First-principles data

Within DFT-r2SCAN, monoclinic AlGeLa2O6 in C2/m is found to have a shear elastic modulus of 67 GPa and a modulus of elasticity of 177 GPa.

orthorhombic strontium aluminum silicide (Sr3Al2Si2) in Immm was studied in DFT-r2SCAN, where its real permittivity ε′ at 633 nm equals 11 and its ε2 at 633 nm equals 12.

Within r2SCAN+rVV10, a random alloy of PbxAg1−xSe (x = 0.733) in Fm-3m is found to have an average volume per atom of 26.4 Å3/atom.

orthorhombic cobalt manganese oxide (Co2MnO3) in Imm2 was studied in r2SCAN+U, where its net spin moment equals 0.17 Bohr magnetons per atom.

Within r2SCAN+rVV10, trigonal lead gadolinium bromide (PbGd2Br2) in P-3m1 is found to have a maximum integrated spin magnetization within an atomic sphere of 7.08 Bohr magnetons.

Within DFT-r2SCAN, half-Heusler titanium nickel tin is found to have an ion-clamped dielectric constant of 21.4, an ε_ionic of 7.08, a refractive index of 4.63, an optical birefringence of 0.000, a normal-incidence reflectance below the band gap of 0.416 and an electronic polarizability αe of 10.7 Å³ per formula unit.

Within r2SCAN+rVV10, the trigonal STe (01-11) surface in P3_221 is found to have a surface energy σ of 0.22 J/m².

monoclinic lithium neodymium osmium oxide (LiNd2OsO6) in P2_1/c was studied in DFT-HSE06 (remark: 4f levels left out), where its theoretical minimum direct band gap equals 2.42 eV.

hexagonal palladium tin antimonide (Pd6Sn2Sb) in P-62m was studied in DFT-r2SCAN, where its CIE L* equals 81, its CIELAB a* equals -2, its b* equals 5 and its CIELAB chroma equals 6.

Within r2SCAN+DMFT at 600 K with J = 0.38 eV and a fixed double counting, hexagonal manganese gallium carbide (Mn2Ga2C) in P6_3/mmc (j: 0.38, double counting: fixed, bands: r2scan, kelvin: 600) is found to have a share of the density of states projected onto magnetic ions at the poorer gap edge in dynamical mean-field theory (0 if there is no gap or a wide band sets it) of 0.00 %.

Within DFT-r2SCAN, ScHf2AlC in P4/mmm is found to have a scandium 3d density of states at the Fermi energy per eV per scandium atom of 0.53, a hafnium 5d density of states at the Fermi energy per eV per hafnium atom of 0.66, an aluminum 3p density of states at the Fermi energy per eV per aluminum atom of 0.020 and a carbon 2p density of states at the Fermi energy per eV per carbon atom of 0.055.

tetragonal europium palladium silicide (EuPd2Si2) in I4/mmm was studied in PBE+D3, where its average volume per atom equals 17.3 Å3/atom.

Within r2SCAN+rVV10, triclinic C13H14Cl2N2O2RuS in P-1 is found to have a magnitude of CQ(S) of 37.1 MHz and a position of the highest-frequency peak in the sulfur NQR spectrum of 19.5 MHz.

Within DFT-r2SCAN, tetragonal yttrium cobalt silicide (YCo9Si2) in I4_1/amd is found to have a number of 4d electrons per yttrium atom in filled states of 2.2, an occupied Y 4d band center relative to the Fermi level of -2.74 eV, a number of 3d electrons per cobalt atom in filled states of 7.8, an occupied Co 3d band center relative to the Fermi level of -2.57 eV, a number of 3p electrons per silicon atom in filled states of 3.2 and an occupied Si 3p band center relative to the Fermi level of -4.78 eV.

Within DFT-HSE06, the tetragonal Se4Sr5Te (001) surface in I4/m (top layer Se4Sr5Te, then Se4Sr5Te, from the bulk band edges) is found to have a surface electron affinity (EA) of 2.12 eV.

Within DFT-r2SCAN, tetragonal F4K2O2Te in I4/m is found to have an average atomic basin volume of potassium from Bader analysis of 20.1 Å^3, an average atomic basin volume of tellurium from Bader analysis of 8.4 Å^3, an average atomic basin volume of oxygen from Bader analysis of 18.4 Å^3 and an average atomic basin volume of fluorine from Bader analysis of 16.1 Å^3.